Calculated properties

- tetragonal ZnBaSb2 (#139): DFT-r2SCAN volume of the unit cell (Z = 4) 485.3 Å³
- orthorhombic TaSc8SbS4 (#38): DFT-PBEsol volume of the unit cell (Z = 2) 555.3 Å³, volume per atom 19.83 Å³
- cubic silver(I) phosphate (#215): AM05 volume of the unit cell (Z = 1) 114.4 Å³
- tetragonal GaRh6Hf (#123): DFT-PBEsol volume of the unit cell (8 atoms) 113.8 Å³
- corundum-type vanadium trioxide: CHGNet 0.3.0 (machine-learned potential) volume of the unit cell (hexagonal axes, 30 atoms) 322.6 Å³, volume per atom 10.75 Å³
- Sc2Pb4NbBiO12 (Pmm2): DFT-r2SCAN volume of the unit cell (Z = 1) 284.9 Å³
- SnS (I41/amd): r2SCAN+rVV10 volume of the unit cell (Z = 8) 382.2 Å³
- Hg3SiTe (Pmmm): MACE-MPA-0 (machine-learned potential) volume of the unit cell 133.5 Å³, number of atoms in the cell 5, volume per atom 26.69 Å³